1. triclinic calcium titanium oxide Ca2Ti5O12 (P-1, #2): DFT-r2SCAN E_compound − E_competing phases 82 meV atom⁻¹
2. tetragonal Br1 Cs1 F1 (I4/mmm, #139): r²SCAN+rVV10 E_compound − E_competing phases -20 meV atom⁻¹
3. Fe2OCl2 (Fddd): r²SCAN+U E_compound − E_competing phases 15 meV atom⁻¹
4. Ac2MnPdO6 (Fm-3m): r²SCAN+U E_compound − E_competing phases 40 meV atom⁻¹
5. triclinic thallium magnesium bromide TlMg2Br6 (P-1, #2): r²SCAN+rVV10 E_compound − E_competing phases 62 meV atom⁻¹
6. tetragonal cesium zinc tin selenide Cs2ZnSnSe4 (I-42m, #121): DFT-r2SCAN E_compound − E_competing phases 45 meV atom⁻¹
7. BaZnS2 (Cmc21): r²SCAN+rVV10 E_compound − E_competing phases 27 meV atom⁻¹
8. trigonal sodium barium lutetium fluoride NaBaLuF6 (P312, #149): DFT-r2SCAN E_compound − E_competing phases 73 meV atom⁻¹
9. orthorhombic KBaBi intermetallic (Pnma, #62): HSE06+D3 E_compound − E_competing phases 61 meV atom⁻¹
10. SrCdPF (P4/nmm): DFT-r2SCAN E_compound − E_competing phases 39 meV atom⁻¹
11. monoclinic Cl1 I1 Pd1 (Pc, #7): r²SCAN+rVV10 E_compound − E_competing phases 30 meV atom⁻¹
12. MgCu2Si2 (I4/mmm): DFT-r2SCAN E_compound − E_competing phases 80 meV atom⁻¹